formula & symmetry & theory & remark & magnetic moment [μB per formula unit] \\
\hline
gaspéite (NiCO$_{3}$) & - & B3LYP & - & 0.00 \\
Pb3AuSbS5 & Cm & rev-vdW-DF2 & - & 0.00 \\
Na$_{2}$NdBiSb & P4/nmm, tetragonal & GGA-PBE & another spin order may be lower & 3.56 \\
CaCu$_{2}$O$_{2}$ & I4$_{1}$/amd, tetragonal & HSE & - & 0.00 \\
fergusonite GdTaO$_{4}$ & C2/c, monoclinic & HSE12 & other calculations of this phase find no net moment & 7.00 \\
layered perovskite Sr$_{2}$MoO$_{4}$ & I4/mmm, tetragonal & r²SCAN & - & 0.00 \\
LiLuSn$_{2}$Se$_{4}$ & Cmmm, orthorhombic & r2SCAN+rVV10 & - & 0.00 \\
CsLaIrH$_{5}$ & P4/nmm, tetragonal & r²SCAN & - & 0.00 \\
Li$_{8}$CrMn$_{2}$Si$_{6}$F$_{6}$ & I4/mmm, tetragonal & r²SCAN & - & 0.00 \\
CaFeAgSi$_{2}$ & I-4m2, tetragonal & GGA-PBEsol & not the ground state & 1.95 \\
PbZnF$_{6}$ & R-3, rhombohedral & r²SCAN & - & 0.00 \\
Fe$_{3}$CoPt$_{2}$ & P2/m, monoclinic & PBEsol+SOC & another spin order may be lower & 10.62 \\
Mn$_{3}$RhH & P6$_{3}$/mmc, hexagonal & r²SCAN & - & 0.00 \\
SbO(AsO$_{4}$) & P2$_{1}$2$_{1}$2$_{1}$, orthorhombic & r2SCAN+D4 & - & 0.00 \\
MgV$_{2}$Se$_{4}$ & P2/c, monoclinic & r2SCAN+rVV10 & - & 4.00 \\
Ta$_{6}$Nb$_{2}$O$_{13}$F$_{11}$ & C2/m, monoclinic & GGA-PBEsol & - & 0.00 \\
Fe$_{2}$HfN$_{3}$ & R3m, rhombohedral & r²SCAN & - & 0.00 \\
Ni$_{7}$Pt & Fm-3m, cubic & r²SCAN & - & 5.58 \\
Rb$_{2}$Co$_{2}$O$_{5}$ & R32, rhombohedral & r²SCAN & - & 0.00 \\
Ti$_{3}$VS$_{3}$Se$_{5}$ & P3m1, trigonal & r2SCAN+D3(BJ) & another spin order may be lower & 1.07 \\
Pr$_{2}$CuGa$_{3}$ & P3m1, trigonal & r²SCAN & 4f moments left out & 0.00 \\
Ni$_{5}$Ge$_{2}$ & P6$_{3}$cm, hexagonal & GGA-PBEsol & - & 0.00 \\
CsHf2Ti4GaSi9Te2 & Pmm2 & r2SCAN+rVV10 & - & 0.00 \\
Bi$_{2}$IrFeO$_{6}$ & P4mm, tetragonal & revPBE & another spin order may be lower & 4.81 \\
Ac$_{4}$IrCSeI & P3m1, trigonal & r²SCAN & - & 0.00 \\
Ru7Co & Pmmm & revPBE & another spin order may be lower & 1.23 \\
Zr5CuSb3 & P63/mcm & r²SCAN & - & 0.00 \\
LiLa$_{2}$RuO$_{6}$ & P2$_{1}$/c, monoclinic & TPSS & other calculations of this phase find no net moment & 3.0 \\
TiWS$_{3}$Te & P3m1, trigonal & LDA & - & 0.00 \\
BaMn$_{2}$O$_{4}$ & Pbcm, orthorhombic & r2SCAN+U & - & 0.00 \\
MoTlOCl$_{4}$ & C2, monoclinic & TASK & another spin order may be lower & 1.00 \\
Mg$_{3}$Fe$_{8}$Al & P3m1, trigonal & r²SCAN & - & 19.52 \\